Simulation summary

| Crystal | Symmetry | Case | Functional | Result |
|---|---|---|---|---|
| cubic lithium silver bromide (Li6AgBr8) | Fm-3m, No. 225 | - | r2SCAN meta-GGA | volume 22.1 Å³ per atom |
| triclinic La3Ga2AlCr2O12 | P1, No. 1 | - | Boltzmann equation in r2SCAN | relative coherence contribution to the lattice thermal conductivity at room temperature (BTE, r2SCAN) 14.67 %; mean phonon Γ/ω at room temperature (r2SCAN BTE) 2.35 % |
| triclinic C17H12N2 | P-1, No. 2 | - | r2SCAN+rVV10 | electron effective mass m_n* (density of states) 5.6 m0; conduction-band effective DOS at room temperature 3.3e+20 cm⁻³; gap to the next-higher conduction band 0.03 eV; effective mass (holes) 3.5 m0; hole DOS mass m_dh 5.3 m0; N_v at room temperature 3.1e+20 cm⁻³ |
| Tl3Sm2TmSe6 | C2/m | - | r2SCAN+rVV10 | enthalpy of formation -1.60 eV/atom |
| A-La2O3 | - | O self-interstitial | r2SCAN meta-GGA | E(0/2-) - E_VBM 1.43 eV |
| ordered Hf0.5Zr0.5O2 | I4_1md, No. 109 | conduction-band electrons | r2SCAN with spin–orbit coupling | thermoelectric power at room temperature and a carrier density of 1e+18 cm⁻³ -698 uV/K; thermoelectric power at room temperature and a carrier density of 1e+19 cm⁻³ -500 uV/K; thermoelectric power at room temperature and a carrier density of 1e+20 cm⁻³ -307 uV/K; thermoelectric power at room temperature and a carrier density of 1e+21 cm⁻³ -136 uV/K |
| triclinic C7H7NO3S | P-1, No. 2 | - | r2SCAN+rVV10 | average atomic basin volume of carbon from Bader analysis 10.3 Å³; average atomic basin volume of hydrogen from Bader analysis 5.6 Å³; average atomic basin volume of oxygen from Bader analysis 16.1 Å³; average atomic basin volume of nitrogen from Bader analysis 6.8 Å³; average atomic basin volume of sulfur from Bader analysis 16.6 Å³ |
| SrHf(BO3)2 | R-3 | (10-14) surface, ending in O over O and SrHfB2O2 | r2SCAN meta-GGA | height of occupied surface states above the valence-band maximum (VBM) 0.82 eV; empty surface state depth below E_C 0.26 eV; isotropic surface stress f (tensile positive) 1.4 N/m |
| HgSbP | P3m1 | - | DFT-LDA | mean density of states in a window of roughly ±0.2 eV centred on E_F 0.200 states/eV per atom; avg. Fermi velocity v_F 5.336 10⁵ m/s |
| Fm-3m SrF2(111)/Fm-3m Rb2Te(111) heterojunction | - | - | r2SCAN+rVV10 with HSE06 band edges | valence band offset ΔE_v (positive if lower in the substrate) -5.59 eV; conduction band offset ΔE_c (positive if lower in the substrate) 0.96 eV |
| orthorhombic ZnGaNO | Pca2_1, No. 29 | - | DSH | calculated lowest direct band-gap energy E_dir 3.144 eV |
| CuSn2Sb | R3m | - | PET-OMAD-S (machine-learned potential) | G_VRH 18.19 GPa; modulus of elasticity (Hill average) 49.65 GPa; elastic stiffness c11 78.84 GPa; elastic stiffness c12 48.22 GPa; elastic stiffness c13 51.43 GPa; elastic stiffness c33 94.54 GPa |
| tetragonal nickel aluminum gallium arsenide (Ni10AlGaAs2) | I4/mmm, No. 139 | - | HSE06 hybrid DFT | mean density of states in a window of roughly ±0.4 eV centred on E_F 0.150 states/eV per atom |
| monoclinic K3BS3 | P2_1/c, No. 14 | - | r2SCAN+rVV10 and r2SCAN | frequency ω of the strongest infrared-active mode 809 1/cm; integrated intensity of the strongest infrared absorption band 620 km/mol; total IR intensity 2089 km/mol; wavenumber of the highest-lying longitudinal polar phonon 843 1/cm |
| CaSn4Te5 | Immm | - | r2SCAN+rVV10 and r2SCAN | Frohlich coupling strength for holes 0.279; hole-polaron binding energy E_b 4.0 meV; effective mass of the hole polaron 0.074 m0; average longitudinal optical (LO) phonon energy 14 meV |
| zinc-blende SiGe | F-43m | +2% uniaxial strain along [001] | DFT (PBEsol) | calculated lowest direct band-gap energy E_dir 1.478 eV |